r²SCAN run on SrCa3Si4 (Pmm2) finished: r2SCAN plasma frequency = 2.48 eV, electrical resistivity of a square nanowire 8 nm wide at 300 K (r2SCAN) = 47.9 micro-ohm cm, phonon contribution to the electrical resistivity at 77 K (Ziman formula) = 5.07 micro-ohm cm, Drude momentum relaxation time at T = 300 K calculated with r²SCAN = 17.2 fs, phonon-limited (1/ρ)(dρ/dT) at T = 300 K from r2SCAN = 0.388 % per K, maximum-to-minimum directional resistivity ratio from the r²SCAN functional = 3.09
r²SCAN run on Sc3Hf4N8 (C2/m) finished: r2SCAN plasma frequency = 3.91 eV, electrical resistivity of a square nanowire 8 nm wide at 300 K (r2SCAN) = 38.1 micro-ohm cm, phonon-limited resistivity at 77 K from the Ziman formula (r2SCAN) = 1.74 micro-ohm cm, Drude momentum relaxation time at T = 300 K calculated with r²SCAN = 14.8 fs, phonon-limited temperature coefficient of resistivity α (300 K) = 0.475 % per K, maximum-to-minimum directional resistivity ratio from the r²SCAN functional = 1.05